First-principles data

formula  symmetry  method  result
Ca₃InGa  Cmcm  r2SCAN  volume of the unit cell 593.2 Å³; number of atoms in the cell 20
D024 TiPd3  P63/mmc  r2SCAN+SOC  volume of the unit cell 236.1 Å³; number of atoms in the cell 16
ScN  P-6m2  PBEsol  volume of the unit cell (2 atoms) 22.98 Å³; volume per atom 11.49 Å³
Sc₂GaAl₃  R3̄m  PET-MAD-S 1.6 (machine-learned potential)  volume of the unit cell (hexagonal axes) 314.4 Å³; number of formula units Z 3; volume per atom 17.46 Å³
MgTiNb₇Ge₄C₆  Pm  r2SCAN  volume of the unit cell 275.1 Å³; number of formula units Z 1; volume per atom 14.48 Å³
MoSn₃As₆  C2/m  r2SCAN+rVV10  volume of the unit cell 3539 Å³; number of formula units Z 16; volume per atom 22.12 Å³
In₃Ga₂AlP₆  Pm  r2SCAN  volume of the unit cell (12 atoms) 274.4 Å³; volume per atom 22.87 Å³
GeSi₆C  Pm  GFN1-xTB (tight binding)  volume of the unit cell 154.3 Å³; number of formula units Z 1; volume per atom 19.29 Å³
TiSiO₄  Pmmm  MACE-MPA-0 (machine-learned potential)  volume of the unit cell 112.7 Å³; number of atoms in the cell 12; volume per atom 9.389 Å³
SrRhCoSi₂  I4̄m2  PET-OMat-S (machine-learned potential)  volume of the unit cell 174.8 Å³; number of formula units Z 2
TiMoP2  P-3m1  HSE06  volume of the unit cell 57.59 Å³; number of atoms in the cell 4
Mn₃Te₂Se₄  P3m1  r2SCAN+rVV10  volume of the unit cell 203.0 Å³; number of atoms in the cell 9
Al₆PAs₅  Pm  GFN1-xTB (tight binding)  volume of the unit cell 259.0 Å³; number of formula units Z 1; volume per atom 21.59 Å³
LaRuAsO  P4/nmm  PBEsol  volume of the unit cell 141.0 Å³; number of atoms in the cell 8
Sr4ZnRe2O12  R-3m  r2SCAN  volume of the unit cell (hexagonal axes, Z = 3) 714.8 Å³
EuHfN₂  Fd3̄m  r2SCAN  volume of the unit cell (64 atoms) 872.3 Å³; volume per atom 13.63 Å³